Simulation summary

Within r2SCAN, shandite-type Tl<sub>2</sub>Ni<sub>3</sub>S<sub>2</sub> is found to have a total magnetic moment per formula unit of 0.39 μB.
Y2Zr2N3 (R-3m) was studied in r2SCAN, where its magnetic moment per formula unit equals 0.00 μB.
rhombohedral double perovskite lanthanum nickel manganite was studied in r²SCAN+U, where its net magnetic moment per formula unit equals 5.0 μB.
Cs<sub>5</sub>Cd<sub>2</sub>Tl<sub>11</sub> intermetallic (Amm2) was studied in r2SCAN, where its net magnetic moment per formula unit equals 0.00 μB.
Within r²SCAN+rVV10, Cs3Pt2Ge2I (Cmcm) is found to have a total spin moment of 0.00 μB per formula unit.
La<sub>8</sub>Ru<sub>2</sub>Zn intermetallic (C2/m) was studied in r2SCAN, where its net moment per formula unit equals 1.61 μB.
Within PBE, TbZrF7 (P21/m) (remark: 4f moments left out) is found to have a net magnetic moment of 0.00 μB per formula unit.
Pd6Ag2B (P-3m1) was studied in r2SCAN, where its magnetic moment equals 0.00 μB per formula unit.
Within r2SCAN, the copper titanium nitride CuTi<sub>2</sub>N<sub>3</sub> (R-3m) is found to have a net moment of 0.00 μB per formula unit.
Within HSE06, CuHgSiPS2 (P21) is found to have a magnetic moment per formula unit of 0.00 μB.
Within r2SCAN, KMnSbI6 (P312) (remark: other calculations of this phase find no net moment) is found to have a total spin moment of 5.00 μB/formula unit.
MgPt2Si (P21) was studied in r2SCAN, where its magnetic moment equals 0.00 μB/formula unit.
Within r2SCAN, Fe2NiPd9 (P4/mmm) is found to have a total spin moment of 10.81 μB per formula unit.
Cr<sub>2</sub>Pt<sub>3</sub>Cu intermetallic (P4/mmm) was studied in PBEsol (remark: another spin order may be lower), where its total magnetic moment equals 0.85 μB per formula unit.
Within r2SCAN, the lithium manganese hafnium selenide Li<sub>3</sub>Mn<sub>2</sub>HfSe<sub>6</sub> (C2/m) is found to have a net magnetic moment per formula unit of 9.0 μB.
Mn<sub>2</sub>Pt<sub>5</sub>Zn intermetallic (Pbam) was studied in PBEsol, where its total spin moment equals 8.50 μB per formula unit.
YSb<sub>3</sub>Te<sub>6</sub> (P2<sub>1</sub>/m) was studied in r²SCAN+rVV10, where its net magnetic moment equals 0.00 μB/formula unit.
Within r2SCAN, BaO2 (Pnma) is found to have a net moment per formula unit of 0.00 μB.
Within r2SCAN, MgLiBN<sub>2</sub> (I-4m2) is found to have a magnetic moment of 0.00 μB per formula unit.
FePt2 (I4/mmm) was studied in LDA+SOC, where its total spin moment equals 3.29 μB per formula unit.
the cesium gadolinium fluoride CsGdF<sub>4</sub> (Pmma) was studied in r2SCAN (remark: the magnetic order is undecided), where its total magnetic moment equals 7.00 μB per formula unit.
Within r2SCAN, ScZrInGa (P4mm) is found to have a net moment per formula unit of 0.59 μB.
Within r²SCAN+rVV10, Ag3RuCl8 (R-3m) is found to have a net moment per formula unit of 0.00 μB.
Sc<sub>2</sub>Rh<sub>3</sub>Pb<sub>2</sub> intermetallic (I4/mmm) was studied in r2SCAN, where its magnetic moment equals 0.00 μB/formula unit.